Computed values

1. Sc2MnGe2 in #127: DFT (r2SCAN) per-atom electron population of the occupied Sc(3d) states 1.9, normalized first moment of the occupied Sc 3d projected density of states about EF -1.92 eV, per-atom electron population of the occupied Mn(3d) states 5.5, normalized first moment of the occupied Mn 3d projected density of states about EF -3.02 eV, per-atom electron population of the occupied Ge(4s) states 1.4, normalized first moment of the occupied Ge 4s projected density of states about EF -9.07 eV
2. TaCu5Au4 in #123: DFT (r2SCAN) per-atom electron population of the occupied Ta(5d) states 4.2, normalized first moment of the occupied Ta 5d projected density of states about EF -2.51 eV, per-atom electron population of the occupied Cu(3d) states 9.7, normalized first moment of the occupied Cu 3d projected density of states about EF -2.87 eV, per-atom electron population of the occupied Au(5d) states 9.7, normalized first moment of the occupied Au 5d projected density of states about EF -4.93 eV